Simulation summary

Ni5Hf in Cmmm ((100) in-plane biaxial strain of +1.5%) was studied in PBEsol, where its lowest optical phonon at the zone centre (negative if imaginary) equals 130.3 cm⁻¹.

Ni2Co3IrRu2 in Pmmm ((001) in-plane biaxial strain of +1.5%) was studied in PBEsol+DMFT, where its largest lasting moment of a d shell in the paramagnet equals 0.949 μB, its largest instantaneous moment of a d shell equals 1.670 μB and its mass enhancement of the quasiparticles equals 1.975.